With GGA-PBE, we obtain for tetragonal Ga6Sb5Bi (P-4m2) a cell volume (12 atoms) of 366.7 Å³.